Within r2SCAN meta-GGA, AlLiO2 in P4_12_12, #92 is found to have a speed of sound for longitudinal waves of 8.12 km/s, a shear-wave speed of 4.56 km/s and a Debye temperature (ΘD) of 688 K. In the lab, AlLiO2 (phase not stated) shows a Debye temperature of 676 K (calorimetric, low-temperature heat capacity). B0.58Na0.18Si0.18Zn0.06O1.38 glass was studied in r²SCAN+rVV10 (remark: a learned potential made the glass), where its longitudinal acoustic (LA) sound velocity vLA equals 4.53 km/s and its shear wave speed equals 2.55 km/s. zinc-blende InAs in F-43m was studied in BLYP, where its speed of sound for longitudinal waves equals 3.77 km/s, its shear-wave speed equals 2.18 km/s and its Debye temperature (ΘD) equals 227 K. When it is measured, the longitudinal speed of sound is 4.2 km/s, the transverse speed of sound is 2.35 km/s and the Debye temperature is 248 K. Mg0.35Si0.3B0.27Al0.08O1.475 glass was studied in r²SCAN+rVV10 (remark: a learned potential made the glass), where its longitudinal acoustic (LA) sound velocity vLA equals 6.19 km/s and its shear wave speed equals 3.46 km/s.